Calculated properties

formula	symmetry	theory	result
Mg$_2$NbN$_3$	C2/c	LDA	cell volume (Z = 4) 289.4 Å³
SrLi2InGe	I4mm	PBEsol	unit cell volume (10 atoms) 232.9 Å³
Si-III	-	vdW-DF3-opt1	cell volume V (16 atoms) 293.2 Å³
CdZnTe$_2$	P3m1	bond-order (force field)	unit-cell volume (4 atoms) 122.8 Å³; volume per atom 30.71 Å³
HfNbAl$_3$C$_4$	P$\bar{6}$m2	PET-OMat-S (machine-learned potential)	cell volume (Z = 2) 208.8 Å³
DyPtSb	I$\bar{4}$m2	MACE-MPA-0 (machine-learned potential)	volume of the conventional unit cell 143.2 Å³; number of formula units Z 2; volume per atom 23.86 Å³
LaYO$_3$	P3m1	PBEsol	unit cell volume 73.33 Å³; number of atoms in the cell 5; volume per atom 14.67 Å³
Ca3ZnCoO6	C2/c	r2SCAN+U	unit cell volume 499.0 Å³; number of atoms in the cell 44